Computed values

[SevenNet-l3i5 (machine-learned potential)] MgCuF4 [#14]: bulk modulus = 77 GPa
[r2SCAN+U] Ba3CoSb2O9 [P-3m1]: bulk modulus = 140 GPa
[r2SCAN+rVV10] C12H12CdN4O5S [#2]: bulk modulus = 16 GPa
[EAM (force field)] TiAu3 [Pmmn]: bulk modulus = 145 GPa